hexagonal Al3RuLa3Ge2 (P-62m, no. 189) was studied in r2SCAN, where its Vzz at the Ge nucleus equals -11.8 ×10²¹ V/m², its electric field gradient asymmetry η at the germanium nucleus equals 0.00, its absolute value of eQV_zz/h at the germanium nucleus equals 55.9 MHz and its frequency of the uppermost Ge NQR line equals 9.31 MHz.